ordered Sr0.5Ca1.5Ge [Pmc21, no. 26], Li substituting for Sr / DD-RSH-CAM / acceptor level (0/-) above E_v 0.01 eV / acceptor level (0/-) below E_c 0.75 eV
H2O5Sr3V2(103) surface [Immm, no. 71], terminated by H over Sr and VO and, on the other side, terminated by H over O, Sr and VO / r2SCAN meta-GGA / mean surface energy γ 1.28 J/m^2 / position of filled surface states above the valence band edge 0.57 eV / mean tensile surface stress τ (in-plane average) 0.7 N/m
CaO8TiV2 [I-4m2, no. 119] / r2SCAN meta-GGA / mean atomic volume 11.8 Å³ per atom
SSc2Si [Cmcm, no. 63] / r2SCAN meta-GGA / theoretical density 3.48 g cm⁻³ / energy relative to competing phases 0 meV/atom / E_coh 5.42 eV/atom / density of states at the Fermi level 0.44 per eV per atom
Ca2ScSbO6 [P21/c], Zr on Sc's site / r2SCAN with HSE06 band edges / N_unpaired (q = +1) 0.00 / N_unpaired (q = 0) 1 / N_unpaired (q = -1) 0.00
La4VOSe6 [P63mc] / r2SCAN meta-GGA / calculated E_gap 1.85 eV
GeInNaSe4 [I222, no. 23] / HSE06 hybrid DFT / calculated E_gap 2.21 eV
GeMg2O6Ti [C2/m, no. 12] / HSE06 hybrid DFT / mean atomic volume 9.4 Å³ per atom